{"compound": "RhIr5", "space_group": "P4/mmm", "method": "DFT (r2SCAN)", "C11 [GPa]": 692, "C12 [GPa]": 158, "C13 [GPa]": 241, "C33 [GPa]": 598, "C44 [GPa]": 262, "C66 [GPa]": 182}
{"compound": "Rh7La4Sb6", "space_group": "Im-3m", "method": "DFT (r2SCAN)", "G [GPa]": 47.4, "elastic modulus (E) [GPa]": 125, "Poisson ratio": 0.32, "D_calc [g/cc]": 9.16, "bulk modulus of elasticity [GPa]": 113, "universal anisotropy index A^U": 0.35}